DFT results

With WC, we obtain for Pb substituting for In (next to 4 Ag and 6 Au) in Au3Ag2In3 (space group C2/m) (1 in 9) (remark: doubtful: it includes the strain energy of another functional's geometry) a substitution energy of 0.58 eV.

Calculations on tetragonal FeNi11Al4 (space group I4/mmm, No. 139) with r2SCAN meta-GGA yield an incompressibility of 198 GPa.

Calculations on Li2CoSn3O8 (space group R-3m) with r²SCAN+U yield an E above hull of 13 meV per atom, a density of 5.51 g cm⁻³ and a DFT+SOC formation energy of -1.917 eV atom⁻¹.

With r2SCAN meta-GGA, we obtain for orthorhombic Sr2NiAgAs4 (space group Amm2, No. 38) a principal EFG component Vzz at the Ni site of -3.43 ×10²¹ V/m², a Ni-site field-gradient asymmetry parameter of 0.96, a Ni quadrupolar coupling magnitude of 13.5 MHz, a highest nuclear quadrupole resonance frequency of nickel of 7.70 MHz, a principal EFG component Vzz at the Ag site of -3.28 ×10²¹ V/m² and an Ag-site field-gradient asymmetry parameter of 0.63.

With optB86b-vdW, we obtain for triclinic Re4Sb2Se11 (space group P1, No. 1) a formation energy of -0.30 eV atom⁻¹.

With r2SCAN meta-GGA, we obtain for cubic ZrPdSn (space group F-43m, No. 216) a shear modulus of elasticity of 62 GPa and a Young's modulus (Y) of 160 GPa.

Calculations on MnPd3Ga2 (space group P4/mmm) with r2SCAN meta-GGA yield a mean atomic volume of 14.7 Å³ per atom.

With Boltzmann equation in the hybrid HSE06, with Y's mass set to 30, we obtain for pyrochlore Y2Ge2O7 (space group Fd-3m) (temperature: 300, mass of: Y, mass: 30.0) a HSE06 Boltzmann-transport mean phonon thermal conductivity at 300 K with mass substitution on one element of 7.72 W/(m·K), a κL along the highest-κL direction with one element's mass modified (BTE, HSE06, 300 K) of 7.72 W/(m·K), a lattice thermal conductivity along the least conductive direction at 300 K (BTE, HSE06, atomic mass of one element changed) of 7.72 W/(m·K), a κL,max/κL,min at 300 K (HSE06 phonon BTE, mass of one element altered) of 1.00, an average κL without isotope scattering at 300 K (HSE06 BTE, one element's mass modified) of 7.79 W/(m·K) and an average phonon linewidth-to-frequency ratio at 300 K from the HSE06 Boltzmann transport equation with the mass of one element altered of 2.33 %.

With r²SCAN+rVV10 shifted to the HSE06 gap, we obtain for orthorhombic Ba3GaAs3 (space group Cmce, No. 64) a computed absorption edge offset above Eg of 0.15 eV, an optical absorption edge at 10 μm⁻¹ (direct transitions only) of 1.94 eV, a direct absorption coefficient at 589 nm of 15 per μm and an ideal solar cell efficiency for a 0.5 μm thick absorber with direct absorption only of 27.9 %.

With r2SCAN meta-GGA, we obtain for orthorhombic Y3Ga8Al3 (space group Immm, No. 71) an absorption cross section per unit volume of a small sphere in water from 400 to 700 nm of 9.9 μm²/μm³ and an absorption cross section per unit volume of a small sphere in water from 700 to 1350 nm of 3.1 μm²/μm³.

With r2SCAN meta-GGA, we obtain for a complex of Sr on the Zr site and Nb on the Zr site (SrZr–NbZr) in monoclinic ZrO2 (remark: the host may rearrange around Nb_Zr–Sr_Zr(+1)) a metastable (+/0) charge transition level above the VBM of 0.42 eV.

With r2SCAN meta-GGA, we obtain for the (110) face of tetragonal Y5Te (space group P4/mmm, No. 123) (5.4 Å film) a vacuum work function of 3.09 eV.

With PBEsol+DMFT at 600 K with U = 6.7 eV and a fixed double counting, we obtain for rhombohedral Co12Ni (space group R-3, No. 148) (u: 6.7, double counting: fixed, bands: pbesol, kelvin: 600) a magnetic-ion character at the poorer band edge in DMFT, set to 0 if gapless or if a wide band determines the gap of 0.00 %.

Calculations on Ag (space group Fm-3m) with DFT-LDA yield an electronic density of states near the Fermi level (within about 0.2 eV) of 0.256 states/eV per atom and a Fermi velocity averaged over the Fermi surface of 14.35 10⁵ m/s.

Calculations on Cd4TeS3 (space group R3m) with r²SCAN+rVV10 yield an E above hull of 39 meV per atom, an E_coh per atom of 2.81 eV atom⁻¹, a density of 5.14 g cm⁻³ and a DFT+SOC formation energy of -0.677 eV atom⁻¹.

Calculations on tetragonal Fr2SnCl4 (space group I4/mmm, No. 139) with r2SCAN meta-GGA yield a frequency of the lowest Γ-point optical mode (negative values denote imaginary frequencies) of -82.57 cm^-1.

With r2SCAN meta-GGA, we obtain for tetragonal Ti5NbBi2 (space group P-4m2, No. 115) a d ln M/d ln V of 1.59 and a bulk modulus B of 115 GPa.

Calculations on tetragonal SrFe2P2 (space group I4/mmm, No. 139) with r2SCAN meta-GGA yield a plasma energy of 1.20 eV, an RMS Fermi velocity of 2.57 ×10⁵ m/s, a λ × ρ0 of 101 ×10⁻¹⁶ Ω m², a min. plasma freq. of 1.09 eV, a maximum plasma frequency of 1.39 eV and a resistivity–mean free path product along the best axis of 99.0 ×10⁻¹⁶ Ω m².

With r2SCAN meta-GGA, we obtain for trigonal Li5Ag4GeSb2 (space group P3m1, No. 156) a formation energy of -0.36 eV atom⁻¹.

With r²SCAN+rVV10, we obtain for fcc Ni(100) on an α-B6O(01-12) substrate (remark: this method failed a lab check: work of separation) a work of separation of 3.54 J/m2.

With r²SCAN with HSE06 band edges, we obtain for a vacant Ga site (VGa) in monoclinic Ca3Ga2N4 (space group C2/c, No. 15) (in the growth that favours it most) (remark: further charges may be stable) a formation energy at the VBM for charge state -2 of 6.17 eV and a formation energy at the VBM for charge state -3 of 7.25 eV.

With r²SCAN+rVV10, we obtain for anti-ThCr2Si2-type Gd2BiO2(001) on a cubic RuSi(110) substrate a minimum interfacial distance of 2.84 Å and an interface dipole barrier of -1.35 eV.

Calculations on triclinic Cs3RbAs4H4 (space group P1, No. 1) (at 1 GPa) with HSE06 hybrid DFT yield a frequency of the lowest Γ-point optical mode (negative values denote imaginary frequencies) of 37.85 cm^-1.

With r2SCAN meta-GGA, we obtain for orthorhombic La2PrNdO4Se3 (space group Amm2, No. 38) (remark: 4f levels left out) an E above hull of 0.0 meV per atom and a density of 6.28 g cm⁻³.

Calculations on Fe on the Na site (FeNa) in monoclinic NaPbB5O9 (space group P2_1/c, No. 14) (in the growth that favours it most) with r²SCAN with HSE06 band edges yield a formation energy at the VBM for charge state +2 of -3.35 eV, a formation energy at the VBM for charge state +1 of -1.77 eV, a formation energy at the VBM for charge state 0 of 2.19 eV, a formation energy at the VBM for charge state -1 of 7.42 eV, a formation energy at the VBM for charge state -2 of 12.46 eV and a formation energy at the VBM for charge state -3 of 18.04 eV.

Calculations on orthorhombic ScCoSi (space group Pnma, No. 62) (double counting: fixed, bands: pbesol, kelvin: 600) with PBEsol+DMFT at 600 K with a fixed double counting yield a magnetic-ion character at the poorer band edge in DMFT, set to 0 if gapless or if a wide band determines the gap of 0.00 %.

With r2SCAN meta-GGA, we obtain for pyrochlore Sc2Si2O7 (space group Fd-3m) an electron band mass of 4.50 m₀.

With r²SCAN+rVV10 with HSE06 band edges, we obtain for monoclinic Y2SiO5(11-1)/rhombohedral CaMgC2O6(10-14) a valence band offset of Y2SiO5 with respect to CaMgC2O6 of 0.76 eV and a conduction band offset of Y2SiO5 with respect to CaMgC2O6 of 0.13 eV.

Calculations on hexagonal Zn4InGaO7 (space group P6_3/mmc, No. 194) with DFT (PBEsol) yield a formation energy of -1.62 eV atom⁻¹.

With r2SCAN meta-GGA, we obtain for the (010) surface of HgZn2O3 (space group Fdd2) (10.2 Å film) a mean nearest-neighbour (NN) spacing of 1.939 Å, a geometric slab thickness excluding atomic radii of 8.615 Å and a shortest interatomic contact of 1.853 Å.

With r2SCAN meta-GGA, we obtain for orthorhombic YO (space group Pmmn, No. 59) a net spin moment of 0.00 μB/atom.

Calculations on Mg3Nb2O8 (space group C2/m) (-1.5% uniaxial strain along [001]) with HSE06+BSE yield a binding energy E_bind of the lowest momentum-direct exciton of 1.706 eV, a lowest bright exciton energy of 4.810 eV and a n_BSE(589 nm) of 1.961.